Calculated properties

crystal, space group, functional, result
AlCoY, Cmcm, r2SCAN meta-GGA, unit cell volume (Z = 8) 427.2 Å³; volume per atom 17.80 Å³
Nb, Im-3m, vdW-DF-C09, unit-cell volume 35.16 Å³; number of atoms in the cell 2; volume per atom 17.58 Å³
SnGa3Sr2H3, P3m1, r2SCAN+rVV10, volume of the conventional unit cell 163.8 Å³; number of formula units Z 1
KTaSiO5, P41, r2SCAN meta-GGA, unit cell volume 477.4 Å³; number of formula units Z 4; volume per atom 14.92 Å³
Rb2Np(PO4)2, P-3, r2SCAN meta-GGA, volume of the conventional unit cell (Z = 1) 235.8 Å³
Sc9Sb5O5, P4/n, r2SCAN+rVV10, cell volume V (Z = 2) 709.5 Å³
RbNa2AgO2, Pnnm, SevenNet-l3i5 (machine-learned potential), cell volume (Z = 2) 240.3 Å³
CoCu3Al6, P3m1, r2SCAN meta-GGA, unit-cell volume 141.6 Å³; number of formula units Z 1; volume per atom 14.16 Å³
CeRuB4, P4/mmm, r2SCAN meta-GGA, volume of the conventional unit cell 66.84 Å³; number of formula units Z 1; volume per atom 11.14 Å³
scandium monogermanide, Cmcm, r2SCAN meta-GGA, volume of the conventional unit cell 152.4 Å³; number of formula units Z 4; volume per atom 19.05 Å³
ZnKCO3F, P-6m2, DFT-LDA, unit cell volume (7 atoms) 82.79 Å³
PdSrP, P213, r2SCAN meta-GGA, cell volume 265.2 Å³; number of atoms in the cell 12
Al4GaAg8, Amm2, r2SCAN meta-GGA, conventional cell volume 434.5 Å³; number of atoms in the cell 26
ordered HfSi0.5Ge1.5, C2, DFT (PBEsol), volume of the conventional unit cell (12 atoms) 202.9 Å³
Pt2PdAs, Cmcm, r2SCAN meta-GGA, unit cell volume 263.7 Å³; number of formula units Z 4
ordered CaTe0.75S0.25, P-4m2, r2SCAN+rVV10, cell volume 291.3 Å³; number of atoms in the cell 8
ZnAu2Y3, P4/mmm, BLYP, unit cell volume 146.0 Å³; number of atoms in the cell 6; volume per atom 24.34 Å³
lithium tetrafluoroborate, Cmcm, DFT (PBE), cell volume V (24 atoms) 267.1 Å³
Hf2Al3, Fdd2, r2SCAN meta-GGA, cell volume V 718.0 Å³; number of formula units Z 8
CuHf3, P4/mmm, LAK, unit cell volume 81.49 Å³; number of formula units Z 1
AuBaAs, P63/mmc, r2SCAN meta-GGA, unit-cell volume 165.2 Å³; number of atoms in the cell 6
GaScO3, P63/mmc, DFT (PBEsol), cell volume V 109.5 Å³; number of formula units Z 2
Ti2WHfC4, R3m, HSE06 hybrid DFT, cell volume V (hexagonal axes) 254.5 Å³; number of atoms in the cell 24
Pb2BaSb2, R-3m, r2SCAN+rVV10, "volume of the conventional unit cell (hexagonal axes, Z = 3) 544.7 Å³"